First-principles data

Q: What does DFT-HSE06 give for CdO6Zn5 (space group P3m1)?
A: The theoretical band gap is 1.67 eV.